Calculated properties

PET-OMAD-S (machine-learned potential) gives CdHgTe2 (R3m) a volume of the conventional unit cell (hexagonal axes) of 413.4 Å³ and a number of formula units Z of 3. r²SCAN gives Ca3PbGe2O8 (C2) a unit-cell volume of 405.6 Å³ and a number of atoms in the cell of 28. MS1 gives Cu3AsTe2Se2 (C2) a unit cell volume (16 atoms) of 377.4 Å³ and a volume per atom of 23.59 Å³. r²SCAN predicts that NaSi6 (Cmcm) has a cell volume of 533.1 Å³ and a number of atoms in the cell of 28. r²SCAN gives Ta2AgCu5 (P4/mmm) a cell volume of 109.0 Å³, a number of formula units Z of 1 and a volume per atom of 13.63 Å³. r2SCAN+rVV10 gives In2ZrSe3 (P2_1/m) a unit cell volume of 325.9 Å³ and a number of atoms in the cell of 12. r²SCAN gives CaYAgSe3 (Cmcm) a unit cell volume (24 atoms) of 590.2 Å³ and a volume per atom of 24.59 Å³. r2SCAN+rVV10 predicts that Pr2C2S (C2/m) has a cell volume of 195.2 Å³ and a number of formula units Z of 2. r²SCAN predicts that La4CoNi16Ru3 (P-6) has a unit cell volume of 353.5 Å³, a number of atoms in the cell of 24 and a volume per atom of 14.73 Å³. r²SCAN gives La6AgGa2 (Immm) a cell volume V of 1139 Å³ and a number of formula units Z of 4. r²SCAN predicts that ZrPd9Ag2 (P4/mmm) has a unit cell volume of 188.0 Å³ and a number of atoms in the cell of 12. r2SCAN+D3(BJ) gives lithium monosilicide (P3m1) a volume of the unit cell (Z = 2) of 67.56 Å³. r²SCAN predicts that cadmium telluride (P6_3/mmc) has a unit cell volume of 113.9 Å³ and a number of atoms in the cell of 4. r2SCAN+U predicts that FeAlF5 (Immm) has a unit cell volume (Z = 2) of 165.3 Å³. r2SCAN+U gives ordered Na0.8Li0.2F (P3m1) a unit cell volume (10 atoms) of 119.5 Å³. EAM (force field) predicts that Fe3PtPd2 (P4/mmm) has a unit-cell volume of 78.98 Å³, a number of atoms in the cell of 6 and a volume per atom of 13.16 Å³.